monoclinic Bi₆ZrO₈(PO₄)₂ (#5) by r²SCAN (remark: signs depend on the cell's orientation) → d22 (SHG) -1.45 pm/V, d16 (SHG) -0.86 pm/V, d23 (SHG) -0.55 pm/V, d14 (SHG) 0.02 pm/V
rhombohedral ordered Mg₀.₅Zn₀.₅Se₀.₅S₀.₅ (#160) by r²SCAN (remark: signs depend on the cell's orientation) → d22 (SHG) 8.53 pm/V, d33 (SHG) -6.45 pm/V, d31 (SHG) 3.64 pm/V
tetragonal Ba₂In₂O₅ (barium indate) (#121) by r²SCAN (remark: signs depend on the cell's orientation) → d14 (SHG) 8.96 pm/V
triclinic In₃ZrF₇ (#1) by r²SCAN (remark: signs depend on the cell's orientation) → d32 (SHG) -1.24 pm/V, d22 (SHG) 1.22 pm/V, d13 (SHG) -1.00 pm/V, d12 (SHG) -0.26 pm/V